According to r²SCAN, HfTi3N5 [C2/m] has a volume of the unit cell of 365.8 Å³ and a number of atoms in the cell of 36.

At the GGA-PBEsol level, Au1 Ca1 La1 Zn1 [#216] shows a volume of the unit cell (16 atoms) of 389.0 Å³.